{"formula": "cubic TiW(100) [bcc (100)] grown on monoclinic TiO(20-1)", "xc": "r2SCAN+rVV10", "work of separation (WoS) [J/m²]": 2.61, "shortest interfacial contact distance [angstrom]": 2.06, "work function difference (TiW minus TiO) [eV]": 1.14}
{"formula": "Zr2Ni2InSb", "sg": "I-42d", "case": "conduction-band electrons", "xc": "r2SCAN+SOC", "remark": "The undoped crystal's own electrons and holes change the coefficient by 10 μV/K or more up to 10¹⁸ per cm³ at 600 K and up to 10¹⁹ at 900 K, and the second set's often at heavier doping and lower temperature too. Those values hang on the gap, and on giving electrons and holes the same relaxation time. HSE06 gives these bands a gap of 0.58 eV", "highest power factor normalised by the relaxation time at 300 K [×10¹⁰ W/(m K² s)]": 16, "highest power factor normalised by the relaxation time at 600 K [×10¹⁰ W/(m K² s)]": 37, "highest power factor normalised by the relaxation time at 900 K [×10¹⁰ W/(m K² s)]": 61}
{"formula": "KAu3S2", "sg": "R-3m", "xc": "MACE-MPA-0 (machine-learned potential)", "volume per atom [Å^3/atom]": 23}
{"formula": "Zn2AlO2N", "sg": "Cmc2_1", "case": "missing Al atom (v_{Al})", "xc": "r2SCAN with HSE06 band edges", "remark": "further charges may be stable", "unpaired electron number in the q = +1 state": 0.00, "unpaired electron number in the q = -1 state": 2, "unpaired electron number in the q = -2 state": 1}
{"formula": "MgAg4Al3", "sg": "C2/m", "xc": "r2SCAN meta-GGA", "elastic stiffness constant C44 [GPa]": 38.8, "elastic stiffness constant C55 [GPa]": 37.1, "elastic stiffness constant C66 [GPa]": 58.6, "elastic stiffness constant C15 [GPa]": -6.2, "elastic stiffness constant C25 [GPa]": 4.5, "elastic stiffness constant C35 [GPa]": 9.4}
{"formula": "bixbyite In2O3", "sg": "Ia-3", "case": "Mg-for-In substitution (Mg_{In})", "xc": "PBE0", "remark": "the host may rearrange around Mg_In(+1)", "trap level E_t − E_v (+/0) [eV]": 0.74}
{"formula": "UFeAs2", "sg": "P4/nmm", "xc": "r2SCAN meta-GGA", "formation energy per atom [eV atom⁻¹]": -0.7}
{"formula": "Ba2NiIrO6", "sg": "R-3m", "case": "(01-12) surface", "xc": "r2SCAN meta-GGA", "surface energy σ [J/m²]": 0.9}
{"formula": "ScZr2N3", "sg": "C2/m", "xc": "r2SCAN meta-GGA", "bulk modulus B [GPa]": 247}
{"formula": "RuTiTaO6", "sg": "P4_2nm", "case": "biaxial ε_∥ = -0.5%, (001) plane", "xc": "HSE06 hybrid DFT", "total magnetic moment per atom [μB/atom]": 0.1}
{"formula": "D8m W5Si3", "case": "manganese dissolved at low concentration", "xc": "r2SCAN meta-GGA", "remark": "it replaces W; with a chemical potential of 0.0 eV for the replaced atom", "impurity solution energy relative to its pure element [eV]": -0.39}
{"formula": "PdAg2Au2", "sg": "Pmmm", "case": "1 + 1 superlattice", "xc": "PET-OMAD-S (machine-learned potential)", "isotropic shear modulus μ (Hill approximation) [GPa]": 41.13, "E_Hill [GPa]": 112.9, "ν_VRH": 0.373, "aggregate compressional wave velocity V_P [km/s]": 3.723, "transverse wave speed c_T in a polycrystalline solid [km/s]": 1.677, "Debye temperature Θ_D from the average sound velocity [K]": 222.2}